Calculated properties

1. D023 hafnium trialuminide in I4/mmm: OFR2 cell volume (16 atoms) 267.7 Å³, volume per atom 16.73 Å³